DFT results

With PET-MAD-S 1.6 (machine-learned potential), we obtain for TiZrGeSi3 (space group #5) a cell volume of 189.6 Å³ and a number of formula units Z of 2.
Calculations on AgMo3 (space group #223) with LDA yield a cell volume (Z = 2) of 121.8 Å³.
Calculations on AgScSeTe (space group #166) with MACE-MPA-0 (machine-learned potential) yield a cell volume (hexagonal axes, 24 atoms) of 609.1 Å³.
Calculations on Sc6Tl2Sb3Te6 (space group #162) with r²SCAN yield a cell volume of 522.9 Å³ and a number of formula units Z of 1.
With r²SCAN, we obtain for Pb2AgCa (space group #129) a cell volume (Z = 2) of 212.9 Å³.
With HSE06, we obtain for Ba2V3O3PF18 (space group #155) a cell volume (hexagonal axes, Z = 3) of 2782 Å³.
With r2SCAN+rVV10, we obtain for Sr10Sb2Te7 (space group #63) a cell volume of 2912 Å³, a number of atoms in the cell of 76 and a volume per atom of 38.31 Å³.
Calculations on beta-tin Ge (space group #141) with r²SCAN yield a cell volume (4 atoms) of 74.64 Å³.